Computed values

titanium tungsten nitride TiWN [I4₁md] / DFT (r2SCAN) / unit-cell volume (12 atoms) 142.7 Å³
TlCdSbCl6 [P312] / hybrid DFT (HSE06) / unit-cell volume 293.5 Å³ / number of formula units Z 1